Calculated properties

Task: estimate the DFT (r2SCAN) result for N on O's site next to Y on La's site in hexagonal La2O3 in P-3m1.
Answer: complex binding energy (energy released on pairing) for N_O[0] + Y_La[0] ⇌ (N_O–Y_La)[0] 0.05 eV and complex binding energy (energy released on pairing) for N_O[−1] + Y_La[0] ⇌ (N_O–Y_La)[−1] -0.02 eV

Q: What does hybrid DFT (HSE06) give for Mn2WV2 in R-3m?
A: The calculated band-gap energy is 0.0 eV.

Q: What does r2SCAN+rVV10 give for Cs2La2HfS6 in C2/m?
A: The E_above_hull is 48 meV per atom, the cohesive energy is 5.28 eV per atom, the mass density is 4.30 g/cm3 and the E_form (SOC) is -2.079 eV per atom.

Q: What does hybrid DFT (HSE06) give for VNbO5 in P4/nmm (under an applied pressure of 9 GPa)?
A: The a is 6.630 Å, the unit-cell edge length c is 3.946 Å, the mass density is 4.287 g/cm3, the mean NN distance is 1.703 Å, the distance from niobium to the closest atom in its first coordination shell is 1.762 Å and the distance from niobium to the furthest atom in its first coordination sphere is 1.960 Å.

Q: What does r2SCAN+rVV10 give for MnTb7I12 in R-3 (evaluated at temperature T = 300 K)?
A: The lattice thermal conductivity (kL) is 0.66 W m⁻¹ K⁻¹, the lattice thermal conductivity κl in the absence of isotopic disorder is 0.66 W m⁻¹ K⁻¹, the lattice thermal conductivity including grain-boundary scattering (100 nm grains) is 0.50 W m⁻¹ K⁻¹, the lattice contribution to the thermal diffusivity is 0.59 mm²/s, the CV is 1.11 MJ/(m³ K) and the specific-heat-weighted anharmonic phonon linewidth in percent of frequency is 2.1.

Task: estimate the r2SCAN+rVV10 result for Na2O(111) on a MgSe(100) substrate.
Answer: ideal work of separation 0.264 J m⁻², shortest interatomic distance across the interface 3.02 Å and potential step due to the interface dipole -0.349 eV

Task: estimate the r2SCAN+rVV10 with HSE06 band edges result for the point defect N_S in NbS4 in C2/c (frac. coords [0.23, 0.31, 0.76], Wyckoff symbol 8f).
Answer: (+1/0) level relative to the valence band maximum 0.23 eV, (+1/0) level's depth below the conduction band minimum 1.37 eV, (0/−1) level relative to the valence band maximum 0.93 eV and (0/−1) level's depth below the conduction band minimum 0.68 eV

Task: estimate the DFT (r2SCAN) result for Rh3BaGe2 in P6/mmm.
Answer: phonon frequency ω of the mode with the highest Raman intensity 196 cm^-1

Q: What does DFT (r2SCAN) give for SnTi2 in P63/mmc (evaluated at temperature T = 300 K) (remark: metallic, and in good metals electrons carry most of the heat; the lattice part leaves out scattering by electrons, so may be too high)?
A: The lattice contribution to the thermal conductivity parallel to a is 8.2 W m⁻¹ K⁻¹, the lattice contribution to the b-axis thermal conductivity is 8.2 W m⁻¹ K⁻¹ and the lattice thermal conductivity along [001] is 21 W m⁻¹ K⁻¹.

Q: What does r2SCAN+rVV10 shifted to the HSE06 gap give for AlAgCl5 in C2/c?
A: The n(589 nm) at 23° from c is 1.45, the index of refraction at 44° to the a-axis for a wavelength of 589 nm is 2.14 and the refractive index n along [010] at λ = 589 nm is 2.33.

Q: What does r2SCAN+rVV10 give for AuRb5Br4 in I4/mmm?
A: The E_above_hull is 27 meV per atom, the cohesive energy is 3.00 eV per atom, the mass density is 3.90 g/cm3 and the E_form (SOC) is -1.597 eV per atom.

Q: What does r2SCANh give for Be7Mg3H20 in P21?
A: The ΔEf is -0.1 eV per atom.